DFT results

[CHGNet 0.3.0 (machine-learned potential)] orthorhombic AgLiTa2O6 (Cmmm): volume of the conventional unit cell (20 atoms) = 243.2 Å³, volume per atom = 12.16 Å³
[AM05] Li6CSe (P-6m2): cell volume V = 107.9 Å³, number of atoms in the cell = 8
[LDA] ZrTi2Tc2 (I4/mmm): cell volume V (Z = 2) = 155.9 Å³
[r2SCAN] D019 Fe3Ge: unit cell volume = 98.16 Å³, number of formula units Z = 2
[rev-vdW-DF2] tetragonal KLiMgSbP (P4/nmm): conventional cell volume (10 atoms) = 232.3 Å³
[HSE06] rhombohedral Ga5P2Sb3 (R3m): unit cell volume (hexagonal axes) = 761.4 Å³, number of atoms in the cell = 30
[r2SCAN] tetragonal CaPdGa2Sn (I4mm): unit cell volume (Z = 2) = 212.5 Å³
[r²SCAN+rVV10] RePdP2 (P21/c): conventional cell volume = 234.2 Å³, number of formula units Z = 4
[r2SCAN] orthorhombic Tm5Pd2Tl (Cmcm): unit cell volume = 784.6 Å³, number of formula units Z = 4
[SevenNet-0 (machine-learned potential)] tetragonal YRu2Ga2C (P4/mmm): cell volume V (Z = 1) = 94.24 Å³
[PBEsol] rock-salt MgS: unit cell volume (8 atoms) = 138.8 Å³
[r2SCAN] trigonal Na2TlGe3Cl9 (P3c1): volume of the conventional unit cell (Z = 2) = 858.3 Å³
[r²SCAN+rVV10] monoclinic LiMgZn3P3 (Cm): volume of the unit cell (16 atoms) = 278.6 Å³
[r²SCAN0] orthorhombic RbCa23Zr3TaO32 (Amm2): unit cell volume (120 atoms) = 1746 Å³
[PBE] antiperovskite Cr3PtN: cell volume = 58.20 Å³, number of formula units Z = 1
[r²SCAN+rVV10] tetragonal BaPbTe2 (I4_1/amd): cell volume (Z = 4) = 621.4 Å³
[PBEsol] monoclinic Cd3HgZnTe5 (Cm): cell volume = 657.3 Å³, number of atoms in the cell = 20, volume per atom = 32.87 Å³
[r²SCAN+rVV10] tetragonal SrTa2Cl12 (P-4): unit cell volume (Z = 1) = 418.6 Å³
[PBEsol] orthorhombic Sc3Se2S (Immm): conventional cell volume = 225.8 Å³, number of atoms in the cell = 12
[PET-OMat-S (machine-learned potential)] monoclinic Sn3Ge4S7 (C2/m): volume of the conventional unit cell (Z = 2) = 624.0 Å³
[PBEsol] CoCu2Al2 (I4/mmm): cell volume (10 atoms) = 127.9 Å³
[r2SCAN] tetragonal CaFe2As2 (I4/mmm): cell volume V = 185.8 Å³, number of atoms in the cell = 10, volume per atom = 18.58 Å³
[HISS] rhombohedral In3AlAs3Sb (R3m): unit cell volume (hexagonal axes) = 674.0 Å³, number of atoms in the cell = 24
[r2SCAN] Sr2NCl (R-3m): unit cell volume (hexagonal axes, 12 atoms) = 277.2 Å³
[HSE06] cubic IrPt3Si8 (Pm-3m): unit cell volume (Z = 1) = 187.1 Å³, volume per atom = 15.60 Å³
[r²SCAN+D3(BJ)] tetragonal ZrSnO4 (I4_1/a): unit cell volume (24 atoms) = 272.6 Å³
[HSE12s] PdAu (C2/m): unit cell volume (Z = 4) = 129.8 Å³, volume per atom = 16.22 Å³
[HSE06] orthorhombic Ba2HoGaSe5 (Cmc2_1): cell volume V (36 atoms) = 1065 Å³
[PBE] TiVGe4 (F222): unit cell volume (24 atoms) = 371.9 Å³, volume per atom = 15.50 Å³
[r2SCAN] rhombohedral BaSnO3 (R-3): volume of the conventional unit cell (hexagonal axes) = 485.1 Å³, number of formula units Z = 6
[r2SCAN] half-Heusler VFeSb: cell volume V = 200.9 Å³, number of formula units Z = 4
[PBEsol] orthorhombic Pb2STe (Pmc2_1): volume of the conventional unit cell = 290.2 Å³, number of atoms in the cell = 8